Calculated properties

Y2AsN (P4/mmm) | HSE06 | enthalpy of formation -1.3 eV/atom
NaErSe2 (R-3m), at 300 K | r2SCAN | single-grain lattice thermal conductivity κ_l (a axis, 100 nm grain) 3.5 W/(m·K) | lattice contribution to the thermal conductivity along b within one grain of size 100 nm 3.5 W/(m·K) | lattice thermal conductivity along the c axis within a single 100 nm grain 1.1 W/(m·K)
CuRh2Nb (P4/mmm, No. 123) | r2SCAN | mean net atomic charge of Nb from Bader analysis 1.43 e | mean net atomic charge of Rh from Bader analysis -0.70 e | mean net atomic charge of Cu from Bader analysis -0.04 e
Mo5Ta3 (Immm, No. 71) | r2SCAN | mean net atomic charge of Ta from Bader analysis 0.59 e | mean net atomic charge of Mo from Bader analysis -0.35 e
GaAgGeSe4(0 0 1) surface (I-4, No. 82), terminated by Ge over 2 Se and, on the other side, terminated by 2 Se over AgGa | r²SCAN+rVV10 | γ_avg 0.64 J m-2 | E_SS − E_V (filled surface states) 0.11 eV | energy of the lowest unoccupied surface state below the CBM 0.29 eV | directionally averaged mean tensile surface stress f 1.0 N/m
Mg4TeSe3 (R3m), N on Se's site, site 3a at 0 0 0.06, in the growth that favours it most | r²SCAN+rVV10 with HSE06 band edges | formation energy E_f of the defect with charge 0 for a Fermi level at the top of the valence band 2.20 eV | formation energy E_f of the defect with charge -1 for a Fermi level at the top of the valence band 2.34 eV
InSe3 (P1), holes | HSE06 with spin–orbit coupling | Seebeck coefficient (1e+18 cm⁻³ doping, 600 K) 682 μV K⁻¹ | Seebeck coefficient (1e+19 cm⁻³ doping, 600 K) 484 μV K⁻¹ | Seebeck coefficient (1e+20 cm⁻³ doping, 600 K) 287 μV K⁻¹ | Seebeck coefficient (1e+21 cm⁻³ doping, 600 K) 93 μV K⁻¹
NiRh3Ca2 (R-3m, No. 166) | optB88-vdW | calculated E_gap 0.0 eV